DFT results

PBEsol gives HgMg3S3Se in P3m1 a volume of the conventional unit cell of 193.0 Å³, a number of formula units Z of 1 and a volume per atom of 24.12 Å³.